DFT results

PET-OMAD-S (machine-learned potential) gives triclinic Zn<sub>4</sub>P<sub>2</sub>Sb<sub>3</sub>As<sub>3</sub> in P1, triclinic a cell volume V (12 atoms) of 287.8 Å³. r²SCAN+rVV10 predicts that orthorhombic C<sub>4</sub>H<sub>5</sub>NO<sub>2</sub>S<sub>2</sub> in P2<sub>1</sub>2<sub>1</sub>2<sub>1</sub>, orthorhombic has a cell volume V of 595.3 Å³, a number of formula units Z of 4 and a volume per atom of 10.63 Å³. PET-OMAD-S (machine-learned potential) gives Ga2PAs in F-43m a cell volume V (64 atoms) of 1368 Å³ and a volume per atom of 21.37 Å³. revPBE gives trigonal Cd<sub>2</sub>SrSb<sub>2</sub> in P-3m1, trigonal a cell volume V (5 atoms) of 162.0 Å³. optB86b-vdW gives orthorhombic TlLi<sub>2</sub>Cl<sub>3</sub> in Immm, orthorhombic a cell volume V (Z = 2) of 266.4 Å³ and a volume per atom of 22.20 Å³. DFT-PBEsol predicts that tetragonal Bi<sub>4</sub>Ca<sub>4</sub>K<sub>2</sub>RbCs in I4mm, tetragonal has a cell volume V (24 atoms) of 992.4 Å³. SevenNet-0 (machine-learned potential) gives rhombohedral ZrHfCN in R3m, rhombohedral a cell volume V (hexagonal axes) of 149.5 Å³ and a number of formula units Z of 3. r²SCAN+rVV10 gives monoclinic TcRbF<sub>4</sub> in C2/c, monoclinic a cell volume V of 397.2 Å³ and a number of formula units Z of 4. DFT (LDA) predicts that tetragonal CuNaO in I4/mmm, tetragonal has a cell volume V (Z = 8) of 339.7 Å³. PW91 gives orthorhombic HgZnS<sub>2</sub> in Pmn2<sub>1</sub>, orthorhombic a cell volume V of 188.5 Å³ and a number of formula units Z of 2. DFT-r2SCAN gives rhombohedral MgB<sub>2</sub>N<sub>2</sub> in R-3m, rhombohedral a cell volume V (hexagonal axes) of 108.3 Å³, a number of formula units Z of 3 and a volume per atom of 7.220 Å³. AM05 predicts that trigonal ZnSiN<sub>2</sub> in P3m1, trigonal has a cell volume V of 41.86 Å³ and a number of formula units Z of 1. rigid-ion Morse (force field) predicts that Ca2MgO3 in Immm has a cell volume V of 148.0 Å³ and a number of formula units Z of 2. r²SCAN+rVV10 predicts that tetragonal NpFr<sub>2</sub>S<sub>4</sub> in I4/mmm, tetragonal has a cell volume V (Z = 2) of 469.7 Å³. DFT-r2SCAN predicts that rhombohedral V<sub>2</sub>Ba<sub>3</sub>O<sub>8</sub> in R-3m, rhombohedral has a cell volume V (hexagonal axes, Z = 3) of 620.1 Å³. SCAN gives tetragonal Mn<sub>2</sub>BaAs<sub>2</sub> in I4/mmm, tetragonal a cell volume V (Z = 2) of 229.7 Å³. DFT-PBEsol predicts that tetragonal BaS<sub>3</sub> in P-42<sub>1</sub>m, tetragonal has a cell volume V of 188.9 Å³ and a number of formula units Z of 2. DFT-r2SCAN predicts that rhombohedral Ga<sub>3</sub>Mn<sub>2</sub>La<sub>3</sub>O<sub>12</sub> in R3, rhombohedral has a cell volume V (hexagonal axes, 60 atoms) of 678.6 Å³. r²SCANh predicts that orthorhombic LiSr<sub>2</sub>AlC<sub>4</sub>N<sub>8</sub> in Pban, orthorhombic has a cell volume V of 406.1 Å³ and a number of formula units Z of 2. DFT-r2SCAN predicts that orthorhombic PbCa<sub>2</sub> in Pnma, orthorhombic has a cell volume V (12 atoms) of 391.3 Å³. DFT-PBEsol predicts that tetragonal NbTaLi<sub>2</sub>O<sub>6</sub> in P4mm, tetragonal has a cell volume V of 123.5 Å³ and a number of formula units Z of 1. r²SCAN+rVV10 predicts that cubic GaTl<sub>2</sub>NaF<sub>6</sub> in Fm-3m, cubic has a cell volume V (Z = 4) of 580.0 Å³ and a volume per atom of 14.50 Å³. DFT-PBE gives tetragonal VSi<sub>2</sub> in I4/mmm, tetragonal a cell volume V (Z = 2) of 77.02 Å³. PET-OMAD-S (machine-learned potential) gives tetragonal Ta<sub>5</sub>Sb<sub>4</sub> in I4/m, tetragonal a cell volume V (18 atoms) of 369.6 Å³.